Crystal & Symmetry & Case & Method & Result \\
\hline
Si2GeS6 & Fdd2, No. 43 & - & rSCAN & average electron effective mass 0.94 mₑ \\
Co2B & I4/mcm & Ag substituting for Co, 1 in 16 & PBEsol & substitution energy E_sub 2.36 eV \\
amorphous Si32La28Al24Mg16 oxide & - & - & a learned potential & density (d) 3.905 g/cm³; atomic density 72.681 atoms/nm³; mean cation co-ordination number 5.081 \\
RbFeSeS & Immm & - & r2SCAN+rVV10 & electron m* (∥ a) 2.7 mₑ; electron effective mass along [010] 17 mₑ; effective electron mass in the c direction 31 mₑ \\